Computed values

Crystal & Theory & Remark & Result \\
\hline
R$\bar{3}$m copper indium oxide (01$\bar{1}$2) covered by P4$_{2}$/mnm tin dioxide (110) & r2SCAN+rVV10 & - & work of separation 1.02 J/m²; shortest distance across 2.15 Å; interface dipole 1.12 eV \\
Pna21 BiInO3(010) on F-43m InP(110) & r2SCAN+rVV10 & - & work of separation 1.34 J/m²; shortest distance across 2.14 Å; interface dipole -0.215 eV \\
P-6m2 MoP(10-11) on P212121 Ag2GeO3(011) & r2SCAN+rVV10 & this method failed a lab check: work of separation & work of separation 2.25 J/m² \\
Pm-3m LaMg(100) on R-3m Sr2NI(10-11) & r2SCAN+rVV10 & this method failed a lab check: work of separation & work of separation 0.75 J/m² \\